{"formula": "Ca₃W₂As₆", "sg": "I4/mmm", "xc": "hybrid DFT (HSE06)", "unit cell volume (Z = 2) [Å³]": 542.2}
{"formula": "YGa₂AlN₄", "sg": "Pm", "xc": "PET-MAD-S 1.6+D3(BJ) (machine-learned potential)", "unit cell volume [Å³]": 200.7, "number of atoms in the cell": 16}